Formula & Symmetry & Method & Result \\
\hline
MnCr2VTe6 & R-3 & r²SCAN & unit-cell volume (hexagonal axes, 30 atoms) 780.3 Å³ \\
Zr3Au5 & P4/mmm & r²SCAN & unit cell volume 152.7 Å³; number of atoms in the cell 8 \\
Ga$_{4}$As$_{2}$O$_{9}$ & No. 55 & r2SCAN+rVV10 & unit-cell volume (Z = 2) 364.5 Å³ \\
Na$_{4}$LiSbO$_{5}$ & No. 12 & r²SCAN & unit cell volume (22 atoms) 266.6 Å³ \\